Simulation summary

1. K6YZr4Se10 (R3m): r2SCAN+rVV10 energy of exfoliation 36.8 meV Å⁻², non-dispersion part of the exfoliation energy 31.3 meV Å⁻²
2. Sb4Te3Se3 (Cm): r2SCAN+rVV10 energy of exfoliation 19.2 meV Å⁻², E_exfol/atom 57 meV atom⁻¹, work function difference ΔΦ between the two faces of the monolayer 0.23 eV